Ir3Co in Cmmm by PBEsol => total magnetic moment 0.00 μB per formula unit
O40 Sn4 Ti15 W1 in P-1 by r²SCAN (remark: the magnetic order is undecided) => total magnetic moment 1.76 μB per formula unit
Ni6 Pd7 W5 in Pmmm by r²SCAN => total magnetic moment 0.00 μB per formula unit
orthorhombic chromium molybdate by r2SCAN+U => total magnetic moment 0.00 μB per formula unit
Al1 Co2 Si3 in P-4m2 by r²SCAN => total magnetic moment 0.00 μB per formula unit
Ga1 N3 Sr3 in P6_3/m by r2SCAN+rVV10 => total magnetic moment 0.00 μB per formula unit
Cd2 Ga1 I3 Te2 in P3m1 by r²SCAN => total magnetic moment 0.00 μB per formula unit
Co1 Ge1 Ir5 Si2 in Pm by PBE (remark: another spin order may be lower) => total magnetic moment 1.50 μB per formula unit